Calculated properties

PBE predicts that thortveitite-type In2Ge2O7 (C2/m, no. 12) has a unit cell volume (22 atoms) of 295.3 Å³ and a volume per atom of 13.42 Å³.

r²SCAN gives Cs2Ti6O6N3 (P-3, no. 147) a unit cell volume of 343.4 Å³ and a number of formula units Z of 1.

SevenNet-l3i5 (machine-learned potential) predicts that Na2TeO4 (Fddd) has a unit cell volume (Z = 8) of 905.6 Å³ and a volume per atom of 16.17 Å³.

PET-OMAD-S+D3(BJ) (machine-learned potential) gives In9Ga3Se6TeS5 (P31m, no. 157) a unit cell volume (24 atoms) of 617.1 Å³ and a volume per atom of 25.71 Å³.

r²SCAN gives delafossite AgScO2 a unit cell volume (hexagonal axes, Z = 3) of 165.4 Å³ and a volume per atom of 13.78 Å³.

r²SCAN predicts that MgIrZnSi (P63mc, no. 186) has a unit cell volume of 123.7 Å³ and a number of atoms in the cell of 8.

r²SCAN+rVV10 predicts that CdPbS2 (P4/mmm, no. 123) has a unit cell volume (Z = 1) of 92.91 Å³.

PBEsol predicts that La2Pt3NiIn2 (P3m1, no. 156) has a unit cell volume (8 atoms) of 166.7 Å³.

r²SCANh gives Ba2Cu2O3 (C2/m, no. 12) a unit cell volume (14 atoms) of 295.0 Å³ and a volume per atom of 21.07 Å³.

r²SCAN predicts that CoSn2 (I4/mcm, no. 140) has a unit cell volume of 216.2 Å³ and a number of atoms in the cell of 12.

vdW-DF3-opt2 predicts that beta-cristobalite SiO2 (I-42d, no. 122) has a unit cell volume of 174.6 Å³, a number of atoms in the cell of 12 and a volume per atom of 14.55 Å³.

r²SCAN+rVV10 predicts that Cs2ZnZrSe4 (Fddd, no. 70) has a unit cell volume (64 atoms) of 2250 Å³.

vdW-DF gives TiAgCu4 (F-43m) a unit cell volume (Z = 4) of 343.1 Å³.

r²SCAN+D3(BJ) gives Zn4In3HgAl4 (I4mm, no. 107) a unit cell volume (24 atoms) of 442.0 Å³.

r²SCAN+rVV10 gives Cs3SO4Cl (P-43m, no. 215) a unit cell volume (9 atoms) of 246.0 Å³ and a volume per atom of 27.33 Å³.

r²SCAN gives Ti2Ru (I4/mmm, no. 139) a unit cell volume (Z = 2) of 91.02 Å³.

r²SCAN+U gives Mo3O8 (P21, no. 4) a unit cell volume (Z = 4) of 709.7 Å³.

r²SCANh gives FeSbS (P21/c) a unit cell volume (12 atoms) of 195.2 Å³ and a volume per atom of 16.27 Å³.

r²SCAN predicts that RbMnFeS3 (C2/m, no. 12) has a unit cell volume (24 atoms) of 600.7 Å³.

r²SCAN gives ReMoWO9 (P3m1, no. 156) a unit cell volume (Z = 1) of 163.2 Å³ and a volume per atom of 13.60 Å³.

rSCAN gives LiTiRhSi (F-43m, no. 216) a unit cell volume of 210.2 Å³, a number of formula units Z of 4 and a volume per atom of 13.14 Å³.

r²SCAN gives TiNi2Cu (P4/mmm) a unit cell volume of 48.00 Å³ and a number of formula units Z of 1.

r²SCAN gives La2ThTa2N6 (I4/mmm, no. 139) a unit cell volume (Z = 2) of 329.1 Å³ and a volume per atom of 14.96 Å³.

revPBE predicts that HfZrO4 (I41/a, no. 88) has a unit cell volume of 280.1 Å³, a number of atoms in the cell of 24 and a volume per atom of 11.67 Å³.

PBEsol gives Sr5Nb3VO15 (P3m1, no. 156) a unit cell volume of 306.4 Å³ and a number of formula units Z of 1.

r²SCAN gives CaPd2In (P63/mmc) a unit cell volume (8 atoms) of 165.4 Å³.

PBE gives demicheleite-(Br) (BiSBr) (remark: it relaxed far from the starting structure) a unit cell volume (Z = 4) of 385.1 Å³.

LDA gives Au2Al (P63/mmc, no. 194) a unit cell volume of 96.25 Å³ and a number of formula units Z of 2.

r²SCAN predicts that ZnTh3P2N8 (P-3, no. 147) has a unit cell volume (Z = 1) of 173.2 Å³.

r²SCAN predicts that Sr2Au4Ga3Ge (P-4m2, no. 115) has a unit cell volume of 214.4 Å³ and a number of formula units Z of 1.

MS1 gives Hf2TaNbGe2 (P-4m2, no. 115) a unit cell volume of 107.8 Å³ and a number of formula units Z of 1.

PBEsol predicts that GaB4P4As (R3m, no. 160) has a unit cell volume (hexagonal axes) of 403.2 Å³ and a number of atoms in the cell of 30.